Computed values

crystal & symmetry & case & method & atomic volume [Å3/atom] \\
\hline
Ca$_{4}$As$_{2}$HI & R$\bar{3}$m, no. 166 & - & PBEsol+D3 & 24.6 \\
Na$_{3}$Ac$_{2}$BiS$_{6}$ & C2/m, no. 12 & - & r²SCAN+rVV10 & 25.8 \\
AlTi$_{3}$N$_{5}$ & Cm, no. 8 & - & r2SCAN meta-GGA & 10.6 \\
BiRh3S6 & P-31c & - & r²SCAN+rVV10 & 20.8 \\
FeGeS & Pmn2$_{1}$, no. 31 & - & r2SCAN meta-GGA & 14.0 \\
beta-V2N & P-31m & - & DFT (PBEsol) & 10.2 \\
Ca2Cu4AuAs3 & P-4m2 & - & r2SCAN meta-GGA & 17.7 \\
Ag2SiTe3 & Imm2 & - & MACE-MPA-0 (machine-learned potential) & 31.7 \\
RbLiUSe$_{3}$ & Cmcm, no. 63 & - & r²SCAN+rVV10 & 28.2 \\
Ca$_{2}$Pb$_{3}$O$_{8}$ & C2/m, no. 12 & at a pressure of 15 GPa & PET-OMAD-S (machine-learned potential) & 13.5 \\
Au$_{2}$GeSSe$_{2}$ & Imm2, no. 44 & - & DFT (PBEsol) & 23.4 \\
Pt8Ga & I4/mmm & - & r2SCAN meta-GGA & 15.1 \\